Computed values

crystal & space group & functional & remark & result \\
\hline
TaTi5C4 & P3m1, no. 156 & r²SCAN & another spin order may be lower & total spin moment per formula unit 1.01 μB \\
Ba10Gd2Y3Cu15O35 & P2/m, no. 10 & r²SCAN & - & magnetic moment 0.00 μB per formula unit \\
ErRhIn5 & P4/mmm, no. 123 & GGA-PBEsol & other calculations of this phase find no net moment & total spin moment 2.40 μB per formula unit \\
Pb5O4S & P4/nmm, no. 129 & r2SCAN+rVV10 & - & magnetic moment 0.00 μB/formula unit \\
YCoC & Cmcm & r²SCAN & - & net moment per formula unit 0.00 μB \\
AcIrGaSn2 & P4/nmm, no. 129 & r²SCAN & - & total spin moment 0.00 μB/formula unit \\
Co4Ni3PtB4 & Amm2 & GGA-PBE & another spin order may be lower & net moment 3.30 μB/formula unit \\
Li5Yb2SnBi2 & I4mm, no. 107 & r2SCAN+rVV10 & - & net magnetic moment per formula unit 0.25 μB \\
CsRbFe4As4 & Cmmm, no. 65 & GGA-PBEsol & another spin order may be lower & magnetic moment 3.06 μB/formula unit \\
ScVB4 & Immm, no. 71 & r²SCAN & - & magnetic moment 0.00 μB per formula unit \\
CuSi2BN4 & I-42m, no. 121 & r²SCAN & - & net moment 0.00 μB per formula unit \\
BaHg2Zn2S5 & P222_1, no. 17 & r2SCAN+rVV10 & - & net moment per formula unit 0.00 μB \\